Simulation summary

| crystal | space group | functional | magnetic moment [μB per formula unit] |
|---|---|---|---|
| Tl2ReF7 | C2/c | r2SCAN | 2.0 |